First-principles data

Formula, Space group, Case, Functional, Remark, Result
tetragonal SrPd2PtAs, "P4/nmm, No. 129", -, r²SCAN, -, reflectance dip wavelength 460 nm; reflectance at the dip 43 %
rhombohedral SrMgAgAu, "R3m, No. 160", -, r²SCAN, -, shear modulus G 20.8 GPa; Young's modulus E 53.9 GPa; Poisson's ratio 0.30; theoretical density 6.81 g cm⁻³; bulk modulus under hydrostatic loading 41.8 GPa; elastic anisotropy index Aᵁ 0.30
orthorhombic GePTe, "Pnna, No. 52", -, r2SCAN+rVV10, -, enthalpy of formation 0.00 eV/atom
orthorhombic NdYbSe3, "Cmcm, No. 63", -, r2SCAN+rVV10, -, elastic stiffness constant C11 130 GPa; elastic stiffness constant C12 39.8 GPa; elastic stiffness constant C13 39.7 GPa; elastic stiffness constant C22 84.1 GPa; elastic stiffness constant C23 59.9 GPa; elastic stiffness constant C33 107 GPa
Cd3HgZn4Se8, R3m, at 6 GPa, Stillinger-Weber (force field), -, average volume per atom 23.1 Å3/atom
Na2BaSnO4, I-42m, -, RS-DDH, -, calculated energy band gap 5.36 eV
MgSc2MnO6, R-3, -, PBEsol, -, Debye temperature (elastic) 676.1 K
orthorhombic CrCo2, "Immm, No. 71", -, HSE06, doubtful: the cell isn't fully relaxed, enthalpy of formation 0.08 eV/atom
triclinic C13H16ClNOS, "P-1, No. 2", -, r2SCAN+rVV10, -, E_hull 170 meV/atom; atomization energy per atom 4.69 eV/atom; theoretical density 1.42 g cm⁻³
hexagonal Lu5In3, "P63/mcm, No. 193", -, HSE06, -, enthalpy of formation -0.44 eV/atom
hexagonal LaPtSn, "P-6m2, No. 187", "ε_biax = -3.6% in the (11-20) plane, all other strains zero", HSE06, -, minimum optical phonon frequency ω_min at the Γ point (imaginary modes negative) 88.84 1/cm
orthorhombic Cr2RuB12, "Pnnm, No. 58", -, r²SCAN, -, largest site-resolved magnetic moment 0.59 μ_B; saturation magnetization 0.00 T; unsigned degree of spin polarisation at EF 0.00 %; energy by which FM order is favored over the best competing order -20 meV per magnetic atom
Sc6Ru5, Immm, -, r²SCAN, -, elastic stiffness constant C44 19.5 GPa; elastic stiffness constant C55 74.6 GPa; elastic stiffness constant C66 19.3 GPa
perrierite-type Sr4Ti5Si4O22, "C2/m, No. 12", -, r²SCAN, -, mean on-site interatomic force constant (IFC) for Sr 107 N/m; mean on-site interatomic force constant (IFC) for Ti 376 N/m; mean on-site interatomic force constant (IFC) for Si 711 N/m; mean on-site interatomic force constant (IFC) for O 268 N/m
orthorhombic Y3O2(SeO3)2Cl, "Pnma, No. 62", temp. 600 K, r²SCAN, -, "κ_lat 1.1 W m⁻¹ K⁻¹; κ_lat without phonon-isotope scattering 1.1 W m⁻¹ K⁻¹; polycrystalline lattice thermal conductivity (100 nm grain size) 1.1 W m⁻¹ K⁻¹; phononic thermal diffusivity 0.47 mm²/s; CV per unit volume 2.43 MJ/(m³ K); anharmonic linewidth/frequency (heat-capacity-weighted, %) 5.2"
Bi3TaO7, C2221, (001) surface, r²SCAN, -, surface energy γ 0.58 J/m2